{"formula": "Au(001) on PtSi(111)", "xc": "r2SCAN+rVV10", "work of separation W_sep [J m-2]": 2.33, "adhesion work (no more than twice the surface energy of the metal) [J m-2]": 2.33, "Young's contact angle [deg]": 48, "interfacial separation [angstrom]": 1.80}
{"formula": "film of TiB2(0001) (P6/mmm) on AlN(0001)A (P63mc)", "xc": "r2SCAN+rVV10", "remark": "this method failed a lab check: work of separation", "work of separation W_sep [J m-2]": 4.62}
{"formula": "film of AlTi4N3(0001) (P63/mmc) on ScPt(111) (Pm-3m)", "xc": "r2SCAN+rVV10", "work of separation W_sep [J m-2]": 3.76, "shortest distance across the interface [angstrom]": 2.51, "contact potential difference V_CPD [eV]": 0.53}
{"formula": "Ag(111) on MoB2(10−14)", "xc": "r2SCAN+rVV10", "work of separation W_sep [J m-2]": 2.27, "adhesion work (no more than twice the surface energy of the metal) [J m-2]": 2.27, "Young's contact angle [deg]": 34, "interfacial separation [angstrom]": 2.11}
{"formula": "Fd-3m YIr2(110) on Pnma PtSi(101)", "xc": "r2SCAN+rVV10", "work of separation W_sep [J m-2]": 3.99, "shortest distance across the interface [angstrom]": 2.31, "contact potential difference V_CPD [eV]": -0.627}
{"formula": "film of ScAlO3(100) (Pnma) on AlGaAs2(100) (P-4m2) [zincblende (110)]", "xc": "r2SCAN+rVV10", "work of separation W_sep [J m-2]": 0.78, "shortest distance across the interface [angstrom]": 1.81, "interface dipole potential [eV]": -1.26}
{"formula": "Cu3Au(111) on LaB6(111)", "xc": "r2SCAN+rVV10", "work of separation W_sep [J m-2]": 1.75, "adhesion work (no more than twice the surface energy of the metal) [J m-2]": 1.75, "Young's contact angle [deg]": 86, "interfacial separation [angstrom]": 1.83}
{"formula": "Ag(111) on Si2N2O(010) (sinoite structure)", "xc": "r2SCAN+rVV10", "remark": "this method failed its lab check", "work of separation W_sep [J m-2]": 1.24, "adhesion work (no more than twice the surface energy of the metal) [J m-2]": 1.24, "Young's contact angle [deg]": 90}